Simulation summary

Within r2SCAN, SrMgAg4Al2 (R-3m) is found to have an energy above hull (E_hull) of 96 meV/atom, an E_coh per atom of 2.94 eV atom⁻¹, an electronic density of states at the Fermi level N(EF) of 0.38 per eV per atom, an unrenormalized Sommerfeld coefficient γ0 of 7.12 mJ/(mol K²) and a ρ_calc of 6.02 g/cc.
Within r2SCAN, Rh2InSi (P4/mmm) is found to have an energy above hull (E_hull) of 38 meV/atom, an E_coh per atom of 5.15 eV atom⁻¹, an electronic density of states at the Fermi level N(EF) of 0.28 per eV per atom, an unrenormalized Sommerfeld coefficient γ0 of 2.68 mJ/(mol K²) and a ρ_calc of 9.91 g/cc.
Mg7Zn2Ga2 (C2/m) was studied in r2SCAN, where its energy above hull (E_hull) equals 67 meV/atom, its E_coh per atom equals 1.94 eV atom⁻¹, its electronic density of states at the Fermi level N(EF) equals 0.34 per eV per atom, its unrenormalized Sommerfeld coefficient γ0 equals 8.8 mJ/(mol K²) and its ρ_calc equals 3.41 g/cc.
Within r2SCAN, La3Mg7Ga4 (C2/m) is found to have an energy above hull (E_hull) of 19 meV/atom, an E_coh per atom of 2.92 eV atom⁻¹, an electronic density of states at the Fermi level N(EF) of 0.41 per eV per atom, an unrenormalized Sommerfeld coefficient γ0 of 13.7 mJ/(mol K²) and a ρ_calc of 4.30 g/cc.
Hf5Co4In (P4/mmm) was studied in r2SCAN, where its energy above hull (E_hull) equals 29 meV/atom, its E_coh per atom equals 5.67 eV atom⁻¹, its electronic density of states at the Fermi level N(EF) equals 0.49 per eV per atom, its unrenormalized Sommerfeld coefficient γ0 equals 11.6 mJ/(mol K²), its ρ_calc equals 12.09 g/cc and its formation enthalpy with spin-orbit coupling equals -0.364 eV atom⁻¹.
Within r2SCAN, YH3 (Fm-3m) is found to have an energy above hull (E_hull) of 85 meV/atom, an E_coh per atom of 3.41 eV atom⁻¹, an electronic density of states at the Fermi level N(EF) of 0.07 per eV per atom, an unrenormalized Sommerfeld coefficient γ0 of 0.64 mJ/(mol K²) and a ρ_calc of 4.45 g/cc. In the lab, YH3 (hexagonal, P-3c1) shows a density of 3.946 g/cm³.
Ti4VIn3 (P4/mmm) was studied in r2SCAN, where its energy above hull (E_hull) equals 35 meV/atom, its E_coh per atom equals 4.02 eV atom⁻¹, its electronic density of states at the Fermi level N(EF) equals 0.65 per eV per atom, its unrenormalized Sommerfeld coefficient γ0 equals 12.24 mJ/(mol K²) and its ρ_calc equals 6.74 g/cc.
Within r2SCAN, Mo2CuGa5 (P-4m2) is found to have an energy above hull (E_hull) of 4 meV/atom, an E_coh per atom of 3.86 eV atom⁻¹, an electronic density of states at the Fermi level N(EF) of 0.12 per eV per atom, an unrenormalized Sommerfeld coefficient γ0 of 2.24 mJ/(mol K²) and a ρ_calc of 8.67 g/cc.